DFT results

When LiSrBi2Br in P4/nmm is calculated with r²SCAN+rVV10, the formation energy per atom is -1.09 eV per atom.
When Nb2CS MAX phase in P63/mmc is calculated with r²SCAN, the formation energy per atom is -0.94 eV per atom.
When ScRh2Sb in I4/mmm is calculated with r²SCAN, the formation energy per atom is -0.86 eV per atom.
We ran r²SCAN+rVV10 on K2RhP2 in Cmcm and found that its formation energy per atom is -0.40 eV per atom.
We ran r²SCAN+rVV10 on 1T-TaSe2 in P-3m1 and found that its formation energy per atom is -0.91 eV per atom.
We ran GGA-PBE on CaPt8Be4 in I4/mmm and found that its formation energy per atom is -0.54 eV per atom.
We ran HSE06 on lithium orthosilicate (Li4SiO4) in I41/amd, No. 141 and found that its formation energy per atom is -2.34 eV per atom. In experiments on Li4SiO4 (P21/m), the formation enthalpy is -552.5 kcal/mol (298 K, crystalline, from the elements).
When GeSc2SeTe3 in Imm2 is calculated with GGA-PBEsol, the formation energy per atom is -0.89 eV per atom.